Computed values

Co2 Cu3 Ni1 [P3m1, No. 156] by MS0 (remark: another spin order may be lower) -> magnetic moment 4.24 μB/formula unit
BaSrAuSi3 [Cmme] by r2SCAN -> magnetic moment 0.00 μB/formula unit
Ca3 P2 Pt1 [Pnma, No. 62] by r2SCAN -> magnetic moment 0.00 μB/formula unit
Ga1 Ho1 O3 [Pnma, No. 62] by r2SCAN (remark: 4f moments left out) -> magnetic moment 0.00 μB/formula unit
TlAgSe2 [P-31m] by optB88-vdW -> magnetic moment 0.00 μB/formula unit
Ba2 Ni3 O2 Sb2 [I4/mmm, No. 139] by PBEsol (remark: doubtful; another spin order may be lower) -> magnetic moment 0.63 μB/formula unit
MnS2O6F2 [P-3] by LDA+U+SOC (remark: other calculations of this phase find no net moment) -> magnetic moment 5.00 μB/formula unit
Cr3 O8 Ta1 [Pc, No. 7] by r2SCAN (remark: another spin order may be lower) -> magnetic moment 7.00 μB/formula unit
Fe3 Ga1 Ir4 [Im-3m, No. 229] by r2SCAN -> magnetic moment 0.00 μB/formula unit
CaMn4Ge6 [I-42m] by PBEsol (remark: other calculations of this phase find no net moment) -> magnetic moment 5.98 μB/formula unit
Pt2 Se5 Te3 V2 [P3m1, No. 156] by rMS-RPBEl (remark: another spin order may be lower) -> magnetic moment 2.60 μB/formula unit
Fe1 Ge3 Y1 [Cmmm, No. 65] by r2SCAN -> magnetic moment 0.00 μB/formula unit
MgSb5 [C2/m] by r2SCAN+rVV10 -> magnetic moment 0.00 μB/formula unit
Ag3Au2 [I4/mmm] by r2SCAN+rVV10 -> magnetic moment 0.00 μB/formula unit
Ba8 Ir1 O2 [C2/m, No. 12] by r2SCAN+rVV10 -> magnetic moment 0.71 μB/formula unit
Cr2 O3 [R-3c, No. 167] by RPBE -> magnetic moment 0.00 μB/formula unit